cubic PdRuYLa [F-43m, cubic], Co_Ru defect, substitution level 1/8 | HISS | density of states N(E) averaged over approximately EF ± 0.4 eV: 0.404 states/eV per atom
monoclinic Pt8Ba2As [Cm, monoclinic], Sr_Ba defect, substitution level 1/6 | PBEsol | density of states N(E) averaged over approximately EF ± 0.4 eV: 0.520 states/eV per atom
orthorhombic CuPd3Y4 [Pmm2, orthorhombic], neutral V_Y defect (next to 1 Cu and 6 Pd), 32-atom simulation cell | LDA | density of states N(E) averaged over approximately EF ± 0.4 eV: 0.691 states/eV per atom
full-Heusler AlCo2Mn, As_Al defect, substitution level 1/8 | r2SCAN+rVV10 | density of states N(E) averaged over approximately EF ± 0.4 eV: 0.578 states/eV per atom | spin polarisation in the vicinity of the Fermi level: 36.65 % | net spin magnetic moment per cell: 34.52 μ_B | largest atomic spin magnetic moment: 3.023 μ_B
tetragonal ZrCo2Si2 [I4/mmm, tetragonal] | AM05 | density of states N(E) averaged over approximately EF ± 0.4 eV: 0.591 states/eV per atom
TaWN2 [P-3m1] | r2SCAN | density of states N(E) averaged over approximately EF ± 0.4 eV: 0.347 states/eV per atom
tetragonal La4Mg3Ge [P4/mmm, tetragonal], Cd_Mg defect (14-fold site), substitution level 1/12 | r2SCAN | density of states N(E) averaged over approximately EF ± 0.4 eV: 0.904 states/eV per atom
tetragonal ordered MnRu2Al1.5In1.5 [I4/mmm, tetragonal] | LDA+SOC | density of states N(E) averaged over approximately EF ± 0.4 eV: 0.666 states/eV per atom | largest atomic spin magnetic moment: 2.912 μ_B | highest atom-resolved orbital moment mL in absolute value: 0.041 μ_B
NbAu2 [I4/mmm] | PBEsol | density of states N(E) averaged over approximately EF ± 0.4 eV: 0.675 states/eV per atom
Sr2MoAlO6 [Fm-3m], neutral O vacancy, 40-atom cell | HSE06 | density of states N(E) averaged over approximately EF ± 0.4 eV: 0.024 states/eV per atom | spin polarisation in the vicinity of the Fermi level: 98.16 % | net spin magnetic moment per cell: 6 μ_B | largest atomic spin magnetic moment: 1.311 μ_B
trigonal Al3NiCoRh [P3m1, trigonal] | LDA | density of states N(E) averaged over approximately EF ± 0.4 eV: 0.575 states/eV per atom | largest atomic spin magnetic moment: 0.000 μ_B
W2N3 [Cm], Mn substituting for W (site 1 of 3), 1 in 12 | PBEsol | density of states N(E) averaged over approximately EF ± 0.4 eV: 0.312 states/eV per atom